GdCrB4 [Pbam] by r²SCAN → field gradient Vzz (Gd) -5.27 ×10²¹ V/m², field gradient's asymmetry (Gd) 0.77, quadrupole coupling size (Gd) 162 MHz, highest NQR line (Gd) 88.7 MHz, field gradient Vzz (Cr) 2.50 ×10²¹ V/m², field gradient's asymmetry (Cr) 0.46
orthorhombic Sr3AgSi2 [Pnma, No. 62] by r²SCAN → field gradient Vzz (Ag) 18.8 ×10²¹ V/m², field gradient's asymmetry (Ag) 0.00
monoclinic KMnHP3O10 [C2/c, No. 15] by r2SCAN+U → field gradient Vzz (K) 2.47 ×10²¹ V/m², field gradient's asymmetry (K) 0.17, quadrupole coupling size (K) 3.60 MHz, highest NQR line (K) 1.81 MHz, field gradient Vzz (Mn) -6.77 ×10²¹ V/m², field gradient's asymmetry (Mn) 0.41
orthorhombic NaPd2PtSi2 [Imm2, No. 44] by r²SCAN → field gradient Vzz (Pd) 3.50 ×10²¹ V/m², field gradient's asymmetry (Pd) 0.91, quadrupole coupling size (Pd) 55.8 MHz
TiNiPd6 [P4/mmm] by r²SCAN → field gradient Vzz (Ti) -1.38 ×10²¹ V/m², field gradient's asymmetry (Ti) 0.00, quadrupole coupling size (Ti) 8.22 MHz, highest NQR line (Ti) 1.76 MHz, field gradient Vzz (Ni) 2.01 ×10²¹ V/m², field gradient's asymmetry (Ni) 0.00
monoclinic SrBiF7 [P2_1/m, No. 11] by r²SCAN → field gradient Vzz (Sr) -2.07 ×10²¹ V/m², field gradient's asymmetry (Sr) 0.61, quadrupole coupling size (Sr) 15.3 MHz, highest NQR line (Sr) 2.47 MHz, field gradient Vzz (Bi) -3.59 ×10²¹ V/m², field gradient's asymmetry (Bi) 0.45
orthorhombic BaCaZn2 [Amm2, No. 38] by r²SCAN → field gradient Vzz (Ba) -2.73 ×10²¹ V/m², field gradient's asymmetry (Ba) 0.37, quadrupole coupling size (Ba) 15.6 MHz, highest NQR line (Ba) 7.97 MHz, field gradient Vzz (Ca) 1.62 ×10²¹ V/m², field gradient's asymmetry (Ca) 0.71
monoclinic Y6Sn2BiSe3 [C2/m, No. 12] by r2SCAN+rVV10 → field gradient Vzz (Bi) 4.95 ×10²¹ V/m², field gradient's asymmetry (Bi) 0.15, quadrupole coupling size (Bi) 50.5 MHz, highest NQR line (Bi) 8.40 MHz
YAgAl [Pnma] by r²SCAN → field gradient Vzz (Y) -2.89 ×10²¹ V/m², field gradient's asymmetry (Y) 0.81, field gradient Vzz (Ag) 5.77 ×10²¹ V/m², field gradient's asymmetry (Ag) 0.20, field gradient Vzz (Al) 2.02 ×10²¹ V/m², field gradient's asymmetry (Al) 0.08
orthorhombic La4BiAs2 [Cmcm, No. 63] by r2SCAN+rVV10 → field gradient Vzz (Bi) -21.9 ×10²¹ V/m², field gradient's asymmetry (Bi) 0.87, quadrupole coupling size (Bi) 224 MHz, highest NQR line (Bi) 34.9 MHz, field gradient Vzz (As) -1.42 ×10²¹ V/m², field gradient's asymmetry (As) 0.62
orthorhombic BaMg4Zn [Pmma, No. 51] by r²SCAN → field gradient Vzz (Ba) 5.35 ×10²¹ V/m², field gradient's asymmetry (Ba) 0.08, quadrupole coupling size (Ba) 30.5 MHz, highest NQR line (Ba) 15.3 MHz, field gradient Vzz (Zn) -2.08 ×10²¹ V/m², field gradient's asymmetry (Zn) 0.90
monoclinic LiEuLuS3 [C2/m, No. 12] by r²SCAN → field gradient Vzz (Li) -0.12 ×10²¹ V/m², field gradient's asymmetry (Li) 0.45, quadrupole coupling size (Li) 0.115 MHz, highest NQR line (Li) 0.059 MHz, field gradient Vzz (Eu) 6.06 ×10²¹ V/m², field gradient's asymmetry (Eu) 0.14